Simulation summary

formula & system & theory & remark & result \\
\hline
amorphous La2Si2O7 & Al on La's site, mean over sites, Fermi level at the valence band's top, against fcc Al and double hcp La & r²SCAN & the same calculation in HSE06 failed its lab check; a learned potential made the glass & formation energy of the +1 charge state 1.89 eV; formation energy of the 0 charge state 2.13 eV; formation energy of the -1 charge state 6.55 eV \\
amorphous O-Ti (33.3 at.% Ti, balance O) & point defect $\mathrm{S_{O}}$, average over sites, Fermi level at the valence band maximum, referenced to orthorhombic S$_8$ and the O$_2$ molecule & r²SCAN & the same calculation in HSE06 failed its lab check; a learned potential made the glass & formation energy of the +2 charge state -0.04 eV; formation energy of the +1 charge state 2.57 eV; formation energy of the 0 charge state 3.85 eV; formation energy of the -1 charge state 6.72 eV \\
amorphous O-In-Ga-Zn (14.3 at.% In, 14.3 at.% Ga and 14.3 at.% Zn, balance O) & point defect $\mathrm{Si_{O}}$, mean across sites, Fermi energy at the valence band edge, μ_Si from the element and the other chemical potential from the O$_2$ molecule & r²SCAN & the same calculation in HSE06 failed its lab check; a learned potential made the glass; only 1 of 6 sites gave a value & formation energy of the -2 charge state 9.90 eV \\
amorphous SiN (atomic ratio Si:N = 42.9:57.1) & point defect $\mathrm{H_{i}}$, average over sites, Fermi level at the valence band maximum, referenced to the H$_2$ molecule & HSE06 & this method failed its lab check in oxides; a learned potential made the glass & formation energy of the +1 charge state -1.98 eV; formation energy of the -1 charge state 2.72 eV \\
amorphous O-Al (40 at.% Al, balance O) & point defect $\mathrm{Gd_{Al}}$, site-averaged, E$_F$ at VBM, referenced to hcp Gd and fcc Al & r²SCAN & the same calculation in HSE06 failed its lab check; a learned potential made the glass & formation energy of the +1 charge state -0.08 eV; formation energy of the 0 charge state 0.07 eV; formation energy of the -1 charge state 4.61 eV \\